DFT results

LuSeCl (Pmmn) was studied in r2SCAN+rVV10, where its electron effective mass parallel to the layers equals 0.93 mₑ, its density of states effective mass for electrons equals 2.1 mₑ, its conduction-band effective DOS at 300 K equals 7.8e+19 per cm³, its energy separation to the next conduction band equals 0.00 eV, its effective hole mass equals 0.64 mₑ and its intralayer hole effective mass equals 0.43 mₑ.
Within r2SCAN+U+rVV10, TiCl3 (C2/m) is found to have an electron effective mass parallel to the layers of 11 mₑ, a density of states effective mass for electrons of 14 mₑ, a conduction-band effective DOS at 300 K of 1.3e+21 per cm³, an energy distance to the next-lowest conduction band with the same spin orientation of 0.00 eV, an effective hole mass of 17 mₑ and an intralayer hole effective mass of 12 mₑ.
B2S3 (P2_1/c) was studied in r2SCAN+rVV10, where its electron effective mass parallel to the layers equals 0.89 mₑ, its density of states effective mass for electrons equals 1.2 mₑ, its conduction-band effective DOS at 300 K equals 3.3e+19 per cm³, its energy separation to the next conduction band equals 0.00 eV, its effective hole mass equals 1.7 mₑ and its intralayer hole effective mass equals 1.7 mₑ.
alpha-ZrNI was studied in r2SCAN+rVV10, where its electron effective mass parallel to the layers equals 0.31 mₑ, its density of states effective mass for electrons equals 1.2 mₑ, its conduction-band effective DOS at 300 K equals 3.5e+19 per cm³, its energy separation to the next conduction band equals 1.66 eV, its effective hole mass equals 0.45 mₑ and its intralayer hole effective mass equals 0.34 mₑ.
Experimentally, C (diamond, Fd-3m) has a hole mass of 0.75 m_e (300 K, density-of-states). Within r2SCAN+rVV10, C (Immm) is found to have an electron effective mass parallel to the layers of 0.73 mₑ, a density of states effective mass for electrons of 1.8 mₑ, a conduction-band effective DOS at 300 K of 5.8e+19 per cm³, an energy separation to the next conduction band of 0.42 eV, an effective hole mass of 0.93 mₑ and an intralayer hole effective mass of 0.82 mₑ.
Within r2SCAN+rVV10, Zn(NO3)2·2H2O (P2_1/c) is found to have an electron effective mass parallel to the layers of 10 mₑ, a density of states effective mass for electrons of 9.6 mₑ, a conduction-band effective DOS at 300 K of 7.5e+20 per cm³, an energy separation to the next conduction band of 0.00 eV, an effective hole mass of 3.5 mₑ and an intralayer hole effective mass of 3.0 mₑ.
CdGeI4 (C2/m) was studied in r2SCAN+rVV10, where its electron effective mass parallel to the layers equals 0.46 mₑ, its density of states effective mass for electrons equals 0.87 mₑ, its conduction-band effective DOS at 300 K equals 2e+19 per cm³, its energy separation to the next conduction band equals 0.81 eV, its effective hole mass equals 1.0 mₑ and its intralayer hole effective mass equals 0.85 mₑ.
Within r2SCAN+rVV10, TeO3 (C2/m) is found to have an electron effective mass parallel to the layers of 0.41 mₑ, a density of states effective mass for electrons of 0.46 mₑ, a conduction-band effective DOS at 300 K of 7.9e+18 per cm³, an energy separation to the next conduction band of 2.81 eV, an effective hole mass of 3.8 mₑ and an intralayer hole effective mass of 5.0 mₑ.